## In2B2P3Sb (R3m)
BLYP results
volume: 22.1 Å³ per atom

## YCuBC(100) surface (P4/nmm), thickness t = 8.9 Å
DFT-PBEsol results
work function: 3.70 eV

## amorphous B–Al–Si–O (19.6 at.% B, 11.2 at.% Al, 7.7 at.% Si and 61.5 at.% O)
r2SCAN+rVV10 results
remark: a learned potential made the glass; this method failed its lab check; its conductivities tend to be low
Allen-Feldman thermal conductivity at 300 K: 0.775 W/(m K)
thermal diffusivity at 300 K: 0.423 mm²/s

## CuMnGaS3 (Cm)
GW (G₀W₀@r2SCAN) results
quasiparticle weight at valence top: 0.70
quasiparticle weight at conduction bottom: 0.77

## potassium metagallate (I-42d)
PET-OMAD-S (machine-learned potential) results
elastic constant C44: 37.69 GPa
Poisson's ratio (Hill average): 0.316
longitudinal speed of sound in a polycrystal: 5.070 km/s
transverse speed of sound in a polycrystal: 2.632 km/s
elastic Debye temperature: 355.3 K

## LaBi5O9 (Cm)
r2SCAN+rVV10 results
energy above hull: 73 meV/atom
cohesive energy: 4.54 eV/atom
density: 8.89 g/cm³
formation energy with spin-orbit coupling: -1.553 eV/atom

## Cu(111) coating on La2SiO5(−101)
r2SCAN+rVV10 results
spacing: 1.98 Å

## La4PtCTe2 (R-3m)
DFT (r2SCAN) results
shear modulus: 31 GPa
Young's modulus: 80 GPa

## Lu2Ni2Al (Immm)
DFT (r2SCAN) results
width of hyperbolic range: 0.00 eV
mean interband ε2 from 800 to 2500 nm: 35

## V2H (P42/mnm), (111) surface
DFT (r2SCAN) results
surface energy: 1.84 J/m²

## Ag3IF2 (C2/m)
DFT (r2SCAN) results
volume: 21.4 Å³ per atom

## vanadium oxydifluoride (Imm2)
DFT (r2SCAN) results
net moment: 0.25 μB per atom

## Zr2AuO (Cmcm)
DFT (r2SCAN) results
reflectance (450 nm): 48 %
reflectance (550 nm): 56 %
reflectance (633 nm): 57 %
reflectance (650 nm): 58 %

## K2Dy(CO3)(PO4) (P21/m)
DFT (r2SCAN) results
remark: 4f moments left out
net moment: 0.00 μB per atom

## B8S16 (P2_1/c)
r2SCAN+rVV10 results
energy above hull: 12 meV/atom
cohesive energy: 4.59 eV/atom
density: 2.00 g/cm³
measured: B8S16 (phase not stated): density 1.96 g/cm³

## Zr2Fe3Si (P63/mmc)
DFT (r2SCAN) results
reflectance (450 nm): 55 %
reflectance (550 nm): 58 %
reflectance (633 nm): 60 %
reflectance (650 nm): 60 %

## Rb2CeSc2S6 (C2/m)
r2SCAN+rVV10 results
mean phonon frequency (Rb): 79 cm-1
mean phonon frequency (Ce): 132 cm-1
mean phonon frequency (Sc): 206 cm-1
mean phonon frequency (S): 221 cm-1

## Cu3AsSe2S2 (Fmm2), conduction electrons
r2SCAN+SOC results
remark: The undoped crystal's own electrons and holes change the coefficient by 10 μV/K or more up to 10²⁰ per cm³ at 300 K, up to 10²¹ at 600 K and up to 10²¹ at 900 K, and the second set's often at heavier doping and lower temperature too. Those values, of which some even have their sign reversed, hang on the overlap, and on giving electrons and holes the same relaxation time. r2SCAN can close a real gap
highest power factor over relaxation time (300 K): 1.6 ×10¹⁰ W/(m K² s)
highest power factor over relaxation time (600 K): 2.9 ×10¹⁰ W/(m K² s)
highest power factor over relaxation time (900 K): 1.1 ×10¹⁰ W/(m K² s)

## Rb2SnTe4 (Pnma)
DFT (r2SCAN) results
net moment: 0.00 μB per atom

## C4H6O2N2 (P2_1/c)
r2SCAN+rVV10 results
energy above hull: 145 meV/atom
cohesive energy: 4.73 eV/atom
density: 1.72 g/cm³

## CuAuBiSn2 (P3m1)
DFT (LDA) results
lowest optical phonon at the zone centre (negative if imaginary): 53.55 cm⁻¹

## Cr2NiRh2 (C2/m)
DFT (r2SCAN) results
states at the Fermi level per eV per atom of its element (Cr 3d): 0.63
states at the Fermi level per eV per atom of its element (Ni 3d): 0.61
states at the Fermi level per eV per atom of its element (Rh 4d): 0.60

## ZrGeAs (P4/nmm)
DFT (r2SCAN) results
bulk modulus: 117 GPa

## TmInSnBr6 (P312)
r2SCAN+rVV10 results
distance to the next valence band: 1.01 eV